DFT results

Task: estimate the DFT-r2SCAN result for tetragonal Y5Mg4Ru (P4/mmm).
Answer: E_hull 22 meV/atom, cohesive energy 3.54 eV/atom, total density of states (TDOS) at E_F 0.78 per eV per atom, γ_band 18.4 mJ/(mol K²) and mass density 4.12 g/cm³